Q: What does r2SCAN with HSE06 band edges give for ZrSi2 on ZnS(110) (remark: this method failed a lab check: a barrier's change between two contacts on one III–V crystal; this method failed a lab check: a barrier's change between two nitrides or other such compounds on Si or Ge)?
A: The n-SBH is 1.16 eV and the p-SBH is 2.19 eV.